1. CmF3 [P63/mmc]: DFT-r2SCAN distance to the convex hull 34 meV/atom, cohesive energy 5.84 eV atom⁻¹, ρ_calc 9.80 g cm⁻³, net magnetisation 7 μB per formula unit, formation energy per atom including spin-orbit coupling -4.205 eV atom⁻¹
2. C16H13BrO2 [Cc]: r²SCAN+rVV10 distance to the convex hull 231 meV/atom, cohesive energy 5.11 eV atom⁻¹, ρ_calc 1.74 g cm⁻³
3. HfOS [P213]: DFT-r2SCAN distance to the convex hull 0.0 meV/atom, cohesive energy 6.86 eV atom⁻¹, ρ_calc 8.21 g cm⁻³, formation energy per atom including spin-orbit coupling -2.802 eV atom⁻¹
4. GaLa3MnSe7 [P63]: r²SCAN+rVV10 distance to the convex hull 0.0 meV/atom, cohesive energy 4.98 eV atom⁻¹, ρ_calc 5.92 g cm⁻³
5. Cl4CsKRb2 [P2/m]: r²SCAN+rVV10 distance to the convex hull 28 meV/atom, cohesive energy 3.35 eV atom⁻¹, ρ_calc 2.82 g cm⁻³
6. Fr2NaGaCl6 [Fm-3m]: r²SCAN+rVV10 distance to the convex hull 10 meV/atom, ρ_calc 4.52 g cm⁻³, formation energy per atom including spin-orbit coupling -1.967 eV atom⁻¹
7. CsLiNpSe3 [Cmcm]: r²SCAN+rVV10 distance to the convex hull 0.0 meV/atom, cohesive energy 4.20 eV atom⁻¹, ρ_calc 5.73 g cm⁻³, formation energy per atom including spin-orbit coupling -1.608 eV atom⁻¹
8. Ag3BiSe6Y2 [C2/m]: DFT-r2SCAN distance to the convex hull 30 meV/atom, cohesive energy 3.89 eV atom⁻¹, ρ_calc 6.71 g cm⁻³, formation energy per atom including spin-orbit coupling -1.008 eV atom⁻¹
9. AgBaSr3 [Cm]: DFT-r2SCAN distance to the convex hull 8 meV/atom, cohesive energy 2.17 eV atom⁻¹, ρ_calc 3.51 g cm⁻³
10. CaO3Sb [R3]: DFT-r2SCAN distance to the convex hull 136 meV/atom, cohesive energy 4.84 eV atom⁻¹, ρ_calc 5.00 g cm⁻³, formation energy per atom including spin-orbit coupling -2.198 eV atom⁻¹
11. Ag2Rb2Se4Th [C2/m]: r²SCAN+rVV10 distance to the convex hull 0.0 meV/atom, cohesive energy 4.10 eV atom⁻¹, ρ_calc 6.04 g cm⁻³, formation energy per atom including spin-orbit coupling -1.306 eV atom⁻¹
12. Cl6Sn2V [P21/c]: r²SCAN+U+rVV10 distance to the convex hull 1 meV/atom, ρ_calc 3.54 g cm⁻³, formation energy per atom including spin-orbit coupling -1.296 eV atom⁻¹
13. Br3CaCs2I [Immm]: r²SCAN+rVV10 distance to the convex hull 63 meV/atom, cohesive energy 3.44 eV atom⁻¹, ρ_calc 3.65 g cm⁻³, formation energy per atom including spin-orbit coupling -2.057 eV atom⁻¹
14. CHCuN7 [P212121]: r²SCAN+rVV10 distance to the convex hull 435 meV/atom, cohesive energy 4.43 eV atom⁻¹, ρ_calc 2.47 g cm⁻³
15. BBiCo2O10P2 [P21/m]: r²SCAN+U distance to the convex hull 0.0 meV/atom, ρ_calc 5.31 g cm⁻³, formation energy per atom including spin-orbit coupling -2.131 eV atom⁻¹ [experimental value: BBiCo2O10P2 (phase not stated): density = 5.319 g/cm³ (single crystal, calculated from X-ray cell)]
16. MgZrIrAl [F-43m]: DFT-r2SCAN distance to the convex hull 53 meV/atom, cohesive energy 5.26 eV atom⁻¹, ρ_calc 8.39 g cm⁻³, formation energy per atom including spin-orbit coupling -0.724 eV atom⁻¹